[r²SCAN] Ir4Sc16Ba15O45 (C2/m, No. 12): magnetic moment = 0.00 μB/formula unit
[GGA-PBE] ScRh2P (Pnma): magnetic moment = 0.00 μB/formula unit
[r2SCAN+rVV10] chalcopyrite InLiTe2: magnetic moment = 0.00 μB/formula unit
[r2SCAN+rVV10] Al2TeSe (P63mc, No. 186): magnetic moment = 0.00 μB/formula unit
[r2SCAN+rVV10] CrSeI (Pmmn, No. 59) (remark: the magnetic order is undecided): magnetic moment = 3.0 μB/formula unit
[r²SCAN] Al6Ga3CdHg3Pd3Ir8 (P4mm, No. 99): magnetic moment = 0.00 μB/formula unit
[GGA-PBE] Sn4Nb7Ti5 (P2, No. 3): magnetic moment = 0.00 μB/formula unit
[GGA-PBEsol] MnSe (P63/mmc, No. 194) (remark: not the ground state): magnetic moment = 3.97 μB/formula unit
[r2SCAN+U] Li8Mn3GeO9 (P31m): magnetic moment = 0.00 μB/formula unit
[r²SCAN] RuCu2Na2O6 (C2/m, No. 12): magnetic moment = 0.00 μB/formula unit
[r2SCAN+D4] alpha-MoCl3 (C2/m, No. 12): magnetic moment = 0.00 μB/formula unit
[HSE] MoCaBa2O6 (I4/m, No. 87): magnetic moment = 0.00 μB/formula unit
[r²SCAN] MoTiK2O6 (I4mm, No. 107): magnetic moment = 0.00 μB/formula unit
[WC] MnRuCoAl (F-43m) (remark: other calculations of this phase find no net moment): magnetic moment = 3.01 μB/formula unit
[r²SCAN] Y5Cd2Bi (I4/mcm): magnetic moment = 0.00 μB/formula unit
[r²SCAN] BaLaMgRuO6 (R3): magnetic moment = 0.00 μB/formula unit
[r²SCAN] NiNbBaLi2Na3As4 (P1, No. 1): magnetic moment = 0.00 μB/formula unit
[r²SCAN] La2GeS (I41/amd, No. 141): magnetic moment = 0.00 μB/formula unit
[r²SCAN] Co4WNb (F-43m, No. 216): magnetic moment = 7.43 μB/formula unit
[r2SCAN+rVV10] Li3SbS4 (I-42m, No. 121): magnetic moment = 0.00 μB/formula unit
[r²SCAN] Mn3Rh (P-4m2): magnetic moment = 0.00 μB/formula unit
[r²SCAN] Cu2CaSi2 (I4/mmm, No. 139): magnetic moment = 0.00 μB/formula unit
[r2SCAN+U] VGdF6 (Fm-3m, No. 225) (remark: the magnetic order is undecided): magnetic moment = 5.00 μB/formula unit
[r²SCAN] Hf2Y2N3 (R-3m, No. 166): magnetic moment = 0.00 μB/formula unit